[DFT-PBE] Ba2Co2Al (C2, No. 5): unit cell volume (Z = 4) = 507.8 Å³
[AM05] In4AgAl3 (P4/mmm, No. 123): unit cell volume = 165.6 Å³, number of atoms in the cell = 8